First-principles data

In2S2Se (Immm) / PBEsol / volume 24.3 Å³/atom
CsFSTl2 (P21/m) / r2SCAN+rVV10 / volume 30.1 Å³/atom
Cu2S4SiSr (I222) / r²SCAN / mean electron effective mass 0.47 m_e
Al3AsP2 (P3m1), biaxially strained by +1.5% in the (0001) plane / r²SCAN / strain normal to the (0001) plane -0.724 %
AlIn4Ti5 (P4/mmm) / PBEsol, from the Fermi surface / mean plasma frequency 3.80 eV
WMo2Te6 (P-6m2) / r2SCAN+rVV10 / mean Bader basin volume (W) 16.8 Å³ / mean Bader basin volume (Mo) 16.1 Å³ / mean Bader basin volume (Te) 31.7 Å³
Sc5Te (P4/mmm) / r²SCAN / mean Bader basin volume (Sc) 19.9 Å³ / mean Bader basin volume (Te) 35.4 Å³
monoclinic SrGeO3(10-1)/TiO2(110) (P42/mnm) junction / r2SCAN+rVV10 / work of separation 0.90 J/m² / shortest distance across 1.87 Å / interface dipole -1.05 eV
Hg3MgSTe3 (R3m) / PET-OMat-S (machine-learned potential) / volume 33.8 Å³/atom
CsIn3 (I-4m2) / LDA / density of states within about 0.4 eV of the Fermi level 0.163 states/eV per atom
NiPt3Rh4 (I4/mmm) / r²SCAN / net magnetic moment 0.50 μB/atom
Rh3CuAl2 (P3m1) / mBEEF / density of states within about 0.2 eV of the Fermi level 0.472 states/eV per atom